- Rb<sub>6</sub>ZnTe<sub>4</sub> (space group P6<sub>3</sub>mc, #186): r2SCAN+rVV10 nearest-neighbour bond length d(Zn–Te) 2.73 Å, nearest-neighbour bond length d(Rb–Te) 3.58 Å
- Cs<sub>4</sub>PoS (space group P4/mmm, #123): r2SCAN+rVV10 ΔE<sub>hull</sub> 43 meV atom⁻¹, atomization energy per atom 2.60 eV per atom, crystal density 4.12 g/cm³, DFT+SOC formation energy -1.135 eV per atom
- SrPdSb2 (space group Cmcm): r2SCAN+rVV10 G-modulus 21.0 GPa, Young's modulus 57.0 GPa, transverse contraction ratio 0.35, crystal density 6.83 g/cm³, bulk modulus B 63.1 GPa, universal anisotropy factor A<sub>U</sub> 0.40
- Sr2Ag(PO4)2 (space group C2/m): DFT (r2SCAN) MFA critical temperature T<sub>c</sub> 175 K, θ<sub>CW</sub> -182 K, bandwidth of the spin-wave dispersion 92 meV, maximum magnon velocity v<sub>max</sub> 73 km s⁻¹
- monoclinic zirconium(IV) oxide, nitrogen–nitrogen defect pair (N<sub>O</sub>–N<sub>O</sub>): PBE0 (+4/+3) defect level above the top of the valence band 1.94 eV, (+3/+2) defect level above the top of the valence band 2.66 eV, (+2/+1) defect level above the top of the valence band 2.97 eV, (+1/−2) defect level above the top of the valence band 3.05 eV
- TiNb3O6 (space group R-3): hybrid DFT (HSE06) calculated electronic band gap 1.37 eV
- C<sub>14</sub>H<sub>11</sub>Cl<sub>3</sub>N<sub>4</sub>O<sub>2</sub> (space group P-1, #2): r2SCAN+rVV10 ΔE<sub>hull</sub> 285 meV atom⁻¹, atomization energy per atom 4.96 eV per atom, crystal density 1.72 g/cm³
- Ca<sub>2</sub>Ru<sub>2</sub>Ga (space group Immm, #71): DFT (r2SCAN) density of electronic states at ε<sub>F</sub> 0.39 per eV per atom
- YZrIrO<sub>6</sub> (space group P2<sub>1</sub>/c, #14): hybrid DFT (HSE06) calculated minimum direct band gap 1.44 eV, crystal density 7.31 g/cm³
- zincblende Ge<sub>0.5</sub>Si<sub>0.5</sub> (space group F-43m, #216), at 600 K: DFT (r2SCAN) 50% thermal conductivity accumulation frequency 76 cm^-1, 90% thermal conductivity accumulation frequency 133 cm^-1
- L12 HfRh<sub>3</sub>: DFT (r2SCAN) bulk modulus K 240 GPa
- amorphous Si51Al27B22 oxynitride with 5% N: DFT (r2SCAN) (remark: a learned potential made the glass) static relative permittivity 4.712
- Y<sub>3</sub>CuSnS<sub>7</sub> (space group P6<sub>3</sub>, #173): r2SCAN+SOC intrinsic S<sub>aa</sub>(900 K) -187 uV/K, Seebeck coefficient along c at zero doping and T = 900 K -1044 uV/K
- CoSc<sub>3</sub>N (space group Pm-3m, #221): SCAN (remark: doubtful) ΔE<sub>f</sub> -0.94 eV per atom
- KCe(CO<sub>3</sub>)<sub>2</sub> (space group C2/c, #15): r2SCAN+U Bader partial charge averaged over K sites 0.89 e, Bader partial charge averaged over Ce sites 2.29 e, Bader partial charge averaged over C sites 2.36 e, Bader partial charge averaged over O sites -1.32 e
- Zr<sub>8</sub>C<sub>3</sub>N<sub>4</sub> (space group C2/m, #12): DFT (r2SCAN) G-modulus 157 GPa, Young's modulus 384 GPa, transverse contraction ratio 0.22, crystal density 6.82 g/cm³, bulk modulus B 227 GPa, universal anisotropy factor A<sub>U</sub> 0.02